DFT results

CoNiCu2 (space group I-4m2, tetragonal) by r2SCAN meta-GGA -> total magnetic moment per atom 0.59 μB per atom
PbZrF6(110) (space group Cmme, orthorhombic), 6.2-Å-thick slab by HSE06 hybrid DFT -> mean NN distance 2.072 angstrom, film thickness (nucleus to nucleus) 5.368 angstrom, closest atom–atom distance 1.991 angstrom
Ti2CuH2(100) (space group I4/mmm, tetragonal), 6.2-Å-thick slab by optB88-vdW -> DOS near EF (about ±0.2 eV) 0.648 states/eV per atom
Ni2GaSeS2 (space group P1, triclinic) by r2SCAN meta-GGA -> C11 120 GPa, C12 55.6 GPa, C13 38.0 GPa, C22 120 GPa, C23 51.4 GPa, C33 129 GPa
AgRhCo (space group Pmm2, orthorhombic) by DFT-LDA -> DOS near EF (about ±0.4 eV) 1.216 states/eV per atom, electron spin polarization in an energy window around EF -22.18 %, largest on-site spin moment 1.619 μ_B
Mg5AgAu4 (space group P4/mmm) by r2SCAN meta-GGA -> E_f -0.53 eV atom⁻¹
Sr2Ag4Sb3As (space group P-4m2) by r²SCAN+rVV10 -> Re εr at 633 nm wavelength 9.2, imaginary part of the dielectric function at 633 nm 6.2
Ti8CN7 (space group Fm-3m) by r2SCAN meta-GGA -> shear modulus 202 GPa, modulus of elasticity in tension 494 GPa, ν 0.22, ρ 5.36 g cm⁻³, bulk modulus (K) 293 GPa, universal anisotropy index A^U 0.06